DFT results

formula  symmetry  theory  result
tetragonal Ba$_2$YCu$_3$O$_6$  -  r2SCAN  mean onsite force constant of the barium atoms 93 N/m; mean onsite force constant of the yttrium atoms 172 N/m; mean onsite force constant of the copper atoms 221 N/m; mean onsite force constant of the oxygen atoms 147 N/m
Co2Si(P2O7)2  C2/c  r²SCAN+U  mean onsite force constant of the cobalt atoms 167 N/m; mean onsite force constant of the silicon atoms 787 N/m; mean onsite force constant of the phosphorus atoms 1035 N/m; mean onsite force constant of the oxygen atoms 401 N/m
ordered In$_{0.5}$Al$_{0.5}$S  C2/m  r²SCAN+rVV10  mean onsite force constant of the indium atoms 61 N/m; mean onsite force constant of the aluminum atoms 222 N/m; mean onsite force constant of the sulfur atoms 149 N/m
platinum disulphide (PtS$_2$)  R$\bar{3}$m  r²SCAN+rVV10  mean onsite force constant of the platinum atoms 357 N/m; mean onsite force constant of the sulfur atoms 178 N/m
Ba$_6$Mg$_{11}$F$_{34}$  P$\bar{1}$  r2SCAN  mean onsite force constant of the barium atoms 101 N/m; mean onsite force constant of the magnesium atoms 210 N/m; mean onsite force constant of the fluorine atoms 106 N/m
CuMnGeS$_4$  Imma  r2SCAN  mean onsite force constant of the copper atoms 76 N/m; mean onsite force constant of the manganese atoms 151 N/m; mean onsite force constant of the germanium atoms 124 N/m; mean onsite force constant of the sulfur atoms 124 N/m
SnGe$_2$As$_3$  C2/m  r²SCAN+rVV10  mean onsite force constant of the tin atoms 174 N/m; mean onsite force constant of the germanium atoms 173 N/m; mean onsite force constant of the arsenic atoms 136 N/m
ordered Rb$_{1.5}$Na$_{0.5}$ThS$_3$  C2/m  r²SCAN+rVV10  mean onsite force constant of the rubidium atoms 37 N/m; mean onsite force constant of the sodium atoms 25 N/m; mean onsite force constant of the thorium atoms 194 N/m; mean onsite force constant of the sulfur atoms 86 N/m
DyNi4Cd  F-43m  r2SCAN  mean onsite force constant of the dysprosium atoms 150 N/m; mean onsite force constant of the nickel atoms 127 N/m; mean onsite force constant of the cadmium atoms 101 N/m
ecandrewsite (zinc metatitanate)  -  r2SCAN  mean onsite force constant of the zinc atoms 131 N/m; mean onsite force constant of the titanium atoms 374 N/m; mean onsite force constant of the oxygen atoms 207 N/m
CsNdP4O12  P21  r2SCAN  mean onsite force constant of the cesium atoms 26 N/m; mean onsite force constant of the neodymium atoms 219 N/m; mean onsite force constant of the phosphorus atoms 1041 N/m; mean onsite force constant of the oxygen atoms 387 N/m
CsLi$_2$(OH)$_3$  P2$_1$/m  r2SCAN  mean onsite force constant of the cesium atoms 47 N/m; mean onsite force constant of the lithium atoms 81 N/m; mean onsite force constant of the oxygen atoms 334 N/m; mean onsite force constant of the hydrogen atoms 282 N/m
Sr2Ta2O7  C2/m  r2SCAN  mean onsite force constant of the strontium atoms 139 N/m; mean onsite force constant of the tantalum atoms 717 N/m; mean onsite force constant of the oxygen atoms 232 N/m
Sr$_3$Se$_2$S  P$\bar{3}$m1  r²SCAN+rVV10  mean onsite force constant of the strontium atoms 80 N/m; mean onsite force constant of the selenium atoms 79 N/m; mean onsite force constant of the sulfur atoms 74 N/m
Co8Al  I4/mmm  r2SCAN  mean onsite force constant of the cobalt atoms 164 N/m; mean onsite force constant of the aluminum atoms 151 N/m
CoMnCr$_4$S$_8$  F$\bar{4}$3m  r2SCAN  mean onsite force constant of the cobalt atoms 129 N/m; mean onsite force constant of the manganese atoms 129 N/m; mean onsite force constant of the chromium atoms 193 N/m; mean onsite force constant of the sulfur atoms 152 N/m
ordered Mg$_{0.8}$Cd$_{0.2}$S  P3m1  r2SCAN  mean onsite force constant of the magnesium atoms 110 N/m; mean onsite force constant of the cadmium atoms 105 N/m; mean onsite force constant of the sulfur atoms 125 N/m
Ca$_2$HfO$_4$  Pbam  r2SCAN  mean onsite force constant of the calcium atoms 153 N/m; mean onsite force constant of the hafnium atoms 356 N/m; mean onsite force constant of the oxygen atoms 176 N/m
Y$_3$Co$_2$Ge$_3$  Cmcm  r2SCAN  mean onsite force constant of the yttrium atoms 116 N/m; mean onsite force constant of the cobalt atoms 105 N/m; mean onsite force constant of the germanium atoms 133 N/m
CoTeO$_4$  P2$_1$/c  r²SCAN+U  mean onsite force constant of the cobalt atoms 177 N/m; mean onsite force constant of the tellurium atoms 676 N/m; mean onsite force constant of the oxygen atoms 235 N/m
GeIrSe  P2$_1$  r2SCAN  mean onsite force constant of the germanium atoms 192 N/m; mean onsite force constant of the iridium atoms 296 N/m; mean onsite force constant of the selenium atoms 207 N/m
TiSnO4  Cm  r2SCAN  mean onsite force constant of the titanium atoms 311 N/m; mean onsite force constant of the tin atoms 415 N/m; mean onsite force constant of the oxygen atoms 224 N/m
Gd$_2$NCl$_3$  Pbcn  r2SCAN  mean onsite force constant of the gadolinium atoms 174 N/m; mean onsite force constant of the nitrogen atoms 193 N/m; mean onsite force constant of the chlorine atoms 64 N/m
lithium orthoplumbate (Li$_4$PbO$_4$)  Cmcm  r2SCAN  mean onsite force constant of the lithium atoms 86 N/m; mean onsite force constant of the lead atoms 363 N/m; mean onsite force constant of the oxygen atoms 165 N/m
lanthanum aluminium oxide (LaAlO$_3$)  Imma  r2SCAN  mean onsite force constant of the lanthanum atoms 195 N/m; mean onsite force constant of the aluminum atoms 318 N/m; mean onsite force constant of the oxygen atoms 206 N/m
La2ZnPdO6  P21/c  r2SCAN  mean onsite force constant of the lanthanum atoms 172 N/m; mean onsite force constant of the zinc atoms 151 N/m; mean onsite force constant of the palladium atoms 570 N/m; mean onsite force constant of the oxygen atoms 161 N/m
AgCuF$_6$  R$\bar{3}$  r2SCAN  mean onsite force constant of the silver atoms 358 N/m; mean onsite force constant of the copper atoms 376 N/m; mean onsite force constant of the fluorine atoms 120 N/m
CuRuTeO$_6$  C2/c  r2SCAN  mean onsite force constant of the copper atoms 86 N/m; mean onsite force constant of the ruthenium atoms 481 N/m; mean onsite force constant of the tellurium atoms 548 N/m; mean onsite force constant of the oxygen atoms 205 N/m
bismuth iron oxide (BiFeO$_3$)  C2/c  r²SCAN+U  mean onsite force constant of the bismuth atoms 191 N/m; mean onsite force constant of the iron atoms 222 N/m; mean onsite force constant of the oxygen atoms 156 N/m
magnesium dititanate (MgTi$_2$O$_5$)  C2/c  r2SCAN  mean onsite force constant of the magnesium atoms 164 N/m; mean onsite force constant of the titanium atoms 369 N/m; mean onsite force constant of the oxygen atoms 217 N/m
FeGeMoO$_6$  P4$_2$nm  r²SCAN+U  mean onsite force constant of the iron atoms 234 N/m; mean onsite force constant of the germanium atoms 367 N/m; mean onsite force constant of the molybdenum atoms 487 N/m; mean onsite force constant of the oxygen atoms 242 N/m
BaV2(P2O7)2  P-1  r²SCAN+U  mean onsite force constant of the barium atoms 74 N/m; mean onsite force constant of the vanadium atoms 341 N/m; mean onsite force constant of the phosphorus atoms 1009 N/m; mean onsite force constant of the oxygen atoms 364 N/m